Simulation summary

At the CHGNet 0.3.0 (machine-learned potential) level, ScAlN2 [P4/mmm] (-1% uniaxial strain along [110]) shows an energy relative to the unstrained cell of 0.543 meV/atom and a uniaxial stress, positive in tension of -1.851 GPa.